According to r²SCAN, hexagonal Zr₄C₂PS (P6̄m2, no. 187) has a mean Bader basin volume (Zr) of 12.7 Å³, a mean Bader basin volume (C) of 15.4 Å³, a mean Bader basin volume (P) of 22.2 Å³ and a mean Bader basin volume (S) of 21.7 Å³. According to r²SCAN, monoclinic SnAgGeO₅ (C2/c, no. 15) has a mean Bader basin volume (Ag) of 16.2 Å³, a mean Bader basin volume (Sn) of 9.6 Å³, a mean Bader basin volume (Ge) of 7.7 Å³ and a mean Bader basin volume (O) of 13.4 Å³. According to r²SCAN+rVV10, rhombohedral RhTe₆Cl₃ (R3̄c, no. 167) has a mean Bader basin volume (Rh) of 17.5 Å³, a mean Bader basin volume (Te) of 30.1 Å³ and a mean Bader basin volume (Cl) of 30.7 Å³. According to r²SCAN, tetragonal Ag₅YCl₈ (I4̄, no. 82) has a mean Bader basin volume (Ag) of 19.7 Å³, a mean Bader basin volume (Y) of 14.1 Å³ and a mean Bader basin volume (Cl) of 24.5 Å³. At the r²SCAN level, rhombohedral Al₈Pt₆Mg (R3̄, no. 148) shows a mean Bader basin volume (Mg) of 5.2 Å³, a mean Bader basin volume (Pt) of 31.2 Å³ and a mean Bader basin volume (Al) of 6.3 Å³. According to r²SCAN, orthorhombic ZnCuHf (Immm, no. 71) has a mean Bader basin volume (Hf) of 14.8 Å³, a mean Bader basin volume (Cu) of 16.1 Å³ and a mean Bader basin volume (Zn) of 16.0 Å³. At the r²SCAN level, LaY2MgCo (P4/mmm) shows a mean Bader basin volume (La) of 29.3 Å³, a mean Bader basin volume (Y) of 23.7 Å³, a mean Bader basin volume (Mg) of 40.9 Å³ and a mean Bader basin volume (Co) of 29.9 Å³. At the r²SCAN level, zircon dysprosium orthovanadate shows a mean Bader basin volume (Dy) of 12.9 Å³, a mean Bader basin volume (V) of 7.4 Å³ and a mean Bader basin volume (O) of 14.8 Å³. According to r²SCAN+rVV10, triclinic C₁₄H₂₆Cu₂N₄O₁₀ (P1̄, no. 2) has a mean Bader basin volume (N) of 12.5 Å³, a mean Bader basin volume (H) of 5.0 Å³, a mean Bader basin volume (Cu) of 9.6 Å³, a mean Bader basin volume (C) of 8.4 Å³ and a mean Bader basin volume (O) of 15.9 Å³. At the r²SCAN level, hexagonal In₃PtPd₂Zr₃ (P6̄2m, no. 189) shows a mean Bader basin volume (Zr) of 15.2 Å³, a mean Bader basin volume (Pd) of 23.8 Å³, a mean Bader basin volume (Pt) of 23.3 Å³ and a mean Bader basin volume (In) of 19.8 Å³. According to r²SCAN, hexagonal SnAuSc₄N₂ (P6̄m2, no. 187) has a mean Bader basin volume (Sc) of 10.5 Å³, a mean Bader basin volume (Au) of 28.3 Å³, a mean Bader basin volume (Sn) of 30.6 Å³ and a mean Bader basin volume (N) of 15.1 Å³. At the r²SCAN level, Na3ScRh2O6 (C2/m) shows a mean Bader basin volume (Na) of 7.6 Å³, a mean Bader basin volume (Sc) of 8.3 Å³, a mean Bader basin volume (Rh) of 12.2 Å³ and a mean Bader basin volume (O) of 12.7 Å³. According to r²SCAN, Co4NiRh (P-1) has a mean Bader basin volume (Co) of 10.7 Å³, a mean Bader basin volume (Ni) of 11.0 Å³ and a mean Bader basin volume (Rh) of 14.7 Å³. According to r²SCAN, Sc2Hf2Zr5 (C2/m) has a mean Bader basin volume (Sc) of 14.4 Å³, a mean Bader basin volume (Hf) of 25.3 Å³ and a mean Bader basin volume (Zr) of 26.1 Å³. At the r²SCAN level, Y2Cu3Ag (P4mm) shows a mean Bader basin volume (Y) of 15.4 Å³, a mean Bader basin volume (Cu) of 19.0 Å³ and a mean Bader basin volume (Ag) of 22.7 Å³. At the r²SCAN level, Zr4NbGa3 (I4/mcm) shows a mean Bader basin volume (Zr) of 16.9 Å³, a mean Bader basin volume (Nb) of 18.8 Å³ and a mean Bader basin volume (Ga) of 22.6 Å³. At the r²SCAN level, Ti4SiN3 (P63/mmc) shows a mean Bader basin volume (Ti) of 8.4 Å³, a mean Bader basin volume (Si) of 19.9 Å³ and a mean Bader basin volume (N) of 11.2 Å³. According to r²SCAN+U, Na2TiV2O6 (C2/m) has a mean Bader basin volume (Na) of 8.1 Å³, a mean Bader basin volume (Ti) of 6.8 Å³, a mean Bader basin volume (V) of 7.9 Å³ and a mean Bader basin volume (O) of 14.4 Å³. At the r²SCAN level, monoclinic Ga₄Co₂Sc₃ (C2/m, no. 12) shows a mean Bader basin volume (Sc) of 11.7 Å³, a mean Bader basin volume (Co) of 16.7 Å³ and a mean Bader basin volume (Ga) of 20.9 Å³. According to r²SCAN, cubic ZnPdNiHf (F4̄3m, no. 216) has a mean Bader basin volume (Hf) of 12.8 Å³, a mean Bader basin volume (Ni) of 15.0 Å³, a mean Bader basin volume (Pd) of 18.8 Å³ and a mean Bader basin volume (Zn) of 13.0 Å³. According to r²SCAN+rVV10, orthorhombic Ga₄Te₃ (Pnnm, no. 58) has a mean Bader basin volume (Ga) of 19.6 Å³ and a mean Bader basin volume (Te) of 35.5 Å³. According to r²SCAN, orthorhombic Zn₃AuLa₂ (Pmm2, no. 25) has a mean Bader basin volume (La) of 23.2 Å³, a mean Bader basin volume (Au) of 28.1 Å³ and a mean Bader basin volume (Zn) of 21.4 Å³. At the r²SCAN level, tetragonal Ga₂Sc₅Si (I4/mcm, no. 140) shows a mean Bader basin volume (Sc) of 13.6 Å³, a mean Bader basin volume (Ga) of 28.4 Å³ and a mean Bader basin volume (Si) of 35.5 Å³. At the r²SCAN level, orthorhombic Ta₂CaN₄ (Cmcm, no. 63) shows a mean Bader basin volume (Ca) of 11.1 Å³, a mean Bader basin volume (Ta) of 9.9 Å³ and a mean Bader basin volume (N) of 13.1 Å³. At the r²SCAN level, trigonal PuSrBaO₆ (P312, no. 149) shows a mean Bader basin volume (Ba) of 27.4 Å³, a mean Bader basin volume (Sr) of 17.6 Å³, a mean Bader basin volume (Pu) of 12.6 Å³ and a mean Bader basin volume (O) of 17.7 Å³. At the r²SCAN level, NaAg3S2 (Fd-3m) shows a mean Bader basin volume (Na) of 9.0 Å³, a mean Bader basin volume (Ag) of 19.6 Å³ and a mean Bader basin volume (S) of 25.8 Å³. According to r²SCAN, tetragonal Al₄Pt₃ScLa₂ (P4̄m2, no. 115) has a mean Bader basin volume (La) of 22.1 Å³, a mean Bader basin volume (Sc) of 12.8 Å³, a mean Bader basin volume (Pt) of 34.2 Å³ and a mean Bader basin volume (Al) of 11.6 Å³. According to r²SCAN, monoclinic AuIr₂Ba₈ (C2/m, no. 12) has a mean Bader basin volume (Ba) of 47.7 Å³, a mean Bader basin volume (Ir) of 46.6 Å³ and a mean Bader basin volume (Au) of 55.5 Å³. At the r²SCAN level, Heusler AlPt₂Sc shows a mean Bader basin volume (Sc) of 9.3 Å³, a mean Bader basin volume (Pt) of 23.9 Å³ and a mean Bader basin volume (Al) of 6.9 Å³. According to r²SCAN, orthorhombic IrNiCoV (Pmmm, no. 47) has a mean Bader basin volume (V) of 8.8 Å³, a mean Bader basin volume (Co) of 10.8 Å³, a mean Bader basin volume (Ni) of 11.1 Å³ and a mean Bader basin volume (Ir) of 17.4 Å³. At the r²SCAN level, monoclinic Rh₄LaO₈ (C2/m, no. 12) shows a mean Bader basin volume (La) of 21.6 Å³, a mean Bader basin volume (Rh) of 12.0 Å³ and a mean Bader basin volume (O) of 13.5 Å³. According to r²SCAN+rVV10, triclinic Zr₂Te₄O₁₁Cl₂ (P1̄, no. 2) has a mean Bader basin volume (Zr) of 9.9 Å³, a mean Bader basin volume (Te) of 18.7 Å³, a mean Bader basin volume (Cl) of 29.8 Å³ and a mean Bader basin volume (O) of 15.0 Å³.